DFT results

According to r²SCAN, Ca2LaNi4In2 (space group C2/m) has an electrons per atom (filled shells, La 5d) of 2.2, a band centre from the Fermi level (filled shells, La 5d) of -2.35 eV, an electrons per atom (filled shells, La 4f) of 0.2, a band centre from the Fermi level (filled shells, La 4f) of -1.60 eV, an electrons per atom (filled shells, Ni 3d) of 9.0 and a band centre from the Fermi level (filled shells, Ni 3d) of -1.59 eV.
At the r²SCAN level, La4Pt7 (space group No. 21) shows an electrons per atom (filled shells, La 5d) of 2.0, a band centre from the Fermi level (filled shells, La 5d) of -3.30 eV, an electrons per atom (filled shells, La 4f) of 0.2, a band centre from the Fermi level (filled shells, La 4f) of -2.64 eV, an electrons per atom (filled shells, Pt 5d) of 9.0 and a band centre from the Fermi level (filled shells, Pt 5d) of -3.25 eV.
According to r²SCAN, Cu4Ga3La2Si (space group No. 115) has an electrons per atom (filled shells, La 5d) of 2.3, a band centre from the Fermi level (filled shells, La 5d) of -2.42 eV, an electrons per atom (filled shells, La 4f) of 0.2, a band centre from the Fermi level (filled shells, La 4f) of -1.79 eV, an electrons per atom (filled shells, Cu 3d) of 9.7 and a band centre from the Fermi level (filled shells, Cu 3d) of -3.34 eV.
According to r2SCAN+U, CoCu2Mn3O24P6 (space group No. 1) has an electrons per atom (filled shells, Cu 3d) of 9.1, a band centre from the valence band top (filled shells, Cu 3d) of -4.31 eV, an electrons per atom (filled shells, Co 3d) of 6.7, a band centre from the valence band top (filled shells, Co 3d) of -5.41 eV, an electrons per atom (filled shells, Mn 3d) of 4.8 and a band centre from the valence band top (filled shells, Mn 3d) of -4.66 eV.